DFT results

| crystal | space group | system | functional | remark | result |
|---|---|---|---|---|---|
| AgS2O6F2 (silver(II) fluorosulfate) | No. 2 | - | r2SCAN+rVV10 | - | Vzz at the Ag nucleus -16.3 ×10²¹ V/m²; EFG asymmetry parameter η at the Ag site 0.03; Vzz at the S nucleus 8.10 ×10²¹ V/m²; EFG asymmetry parameter η at the S site 0.32; modulus of the sulfur nuclear quadrupole coupling e²Qq/h 13.6 MHz; highest S NQR frequency 6.91 MHz |
| strontium palladium arsenide (Sr2Pd5As2) | No. 123 | - | DFT-r2SCAN | - | unscreened free-carrier plasma energy ħω_p 4.13 eV; energy of the lowest-lying plasmon 11.60 eV; solar energy absorption of an opaque layer 48 %; VLT (10 nm film) 36 %; spectral width of the indefinite-permittivity range 0.00 eV; average imaginary part of the interband relative permittivity (800–2500 nm) 18 |
| lanthanum molybdenum oxide (La6MoO12) | No. 148 | - | DFT-r2SCAN | without LO-TO splitting | highest-frequency Γ mode without LO–TO splitting 722 cm^-1 |
| francium niobium nitride (FrNbN2) | No. 227 | - | LDA+SOC | - | lowest optical phonon frequency at Γ (imaginary shown as negative) -114.3 cm^-1 |
| ordered Zr0.5Ti0.5Te2 | No. 10 | - | r2SCAN+rVV10 | - | average imaginary part of the interband relative permittivity (800–2500 nm) 19 |
| lanthanum magnesium telluride (La2MgTe4) | No. 227 | - | r2SCAN+rVV10 | - | total magnetic moment per atom 0.0 μB/atom |
| Sr3CaRhO6 | R-3c | - | DFT-HSE06 | - | electronic part of the relative permittivity (εel) 4.32; optical index n 2.08; n_max − n_min 0.041; below-bandgap Fresnel reflectance 0.123; electronic polarizability volume 19.5 Å³ per formula unit |
| PbCu2HgTe2S2 | No. 5 | - | r2SCAN+rVV10 | - | shear modulus of elasticity 17 GPa; modulus of elasticity in tension 46 GPa |
| Hf2Au/Ge(001) | - | - | DFT-r2SCAN | - | interface energy per unit area 0.13 J/m^2 |
| Ba4RhSbO8 | No. 65 | electron carriers | r2SCAN + SOC | The undoped crystal's own electrons and holes change the coefficient by 10 μV/K or more up to 10¹⁹ per cm³ at 600 K and up to 10¹⁹ at 900 K, and the second set's often at heavier doping and lower temperature too. Those values hang on the gap, and on giving electrons and holes the same relaxation time. r2SCAN usually makes a gap too narrow. HSE06 gives these bands a gap of 1.84 eV | Seebeck coefficient at 900 K and a carrier concentration of 1e+18 cm⁻³ -297 μV/K; Seebeck coefficient at 900 K and a carrier concentration of 1e+19 cm⁻³ -305 μV/K; Seebeck coefficient at 900 K and a carrier concentration of 1e+20 cm⁻³ -255 μV/K; Seebeck coefficient at 900 K and a carrier concentration of 1e+21 cm⁻³ -77 μV/K |
| zirconium molybdenum carbide (Zr4MoC5) | No. 166 | - | DFT-PBEsol | - | shear modulus of elasticity 178 GPa; modulus of elasticity in tension 434 GPa |
| intermetallic Ti7Zn | No. 139 | - | DFT-r2SCAN | - | plasma frequency 2.17 eV; rms band velocity at the Fermi level 1.63 ×10⁵ m/s; λ × ρ0 18.6 ×10⁻¹⁶ Ω m²; plasma frequency along the direction where it is lowest 1.64 eV; ωp,max 2.40 eV; electrical resistivity times electron mean free path (ρ·λ) for transport along the best axis 15.5 ×10⁻¹⁶ Ω m² |